| formula | symmetry | system | functional | result |
|---|---|---|---|---|
| rhombohedral Mg2Sc3MnS8 | R-3m | at 3 gigapascals | HSE12 | computed E_gap 0.00 eV |
| tetragonal Y5Cu3 | P4/mmm | - | DFT (r2SCAN) | formation enthalpy -0.14 eV/atom |
| hexagonal Hf6GaBi2 | P-62m | - | PBEsol + SOC | a-axis plasma energy 1.2 eV; ħω_p,c 2.9 eV |
| trigonal GaSiAsS | P3m1 | - | r2SCAN+rVV10 | electric field gradient Vzz at As -9.20 ×10²¹ V/m²; asymmetry parameter of the electric field gradient at As 0.00; As NQCC (absolute value) 69.2 MHz; highest-frequency As NQR line 34.6 MHz; electric field gradient Vzz at S -7.27 ×10²¹ V/m²; asymmetry parameter of the electric field gradient at S 0.00 |
| Y5Ni2Bi | I4/mcm | - | DFT (r2SCAN) | C11 86.1 GPa; C12 55.2 GPa; C13 52.3 GPa; C33 75.9 GPa; C44 33.3 GPa; C66 22.3 GPa |
| monoclinic Li3GaF6 | - | - | DFT (r2SCAN) | Li–F nearest-neighbor distance 1.83 angstrom; Ga–F nearest-neighbor distance 1.87 angstrom |
| Co2RhNi2Al5 | Amm2 | -1% biaxial strain in the (010) plane | DFT-PBEsol | DOS near EF (about ±0.2 eV) 0.501 states/eV per atom; strain energy per atom 2.994 meV/atom; ⟨σ∥⟩ (tension positive) -4.164 GPa |
| NbNi6Cu5 | P2/m | - | DFT (r2SCAN) | L* value 84; CIELAB a* 0.00; CIELAB b* 6; C* value in CIELAB color space 6 |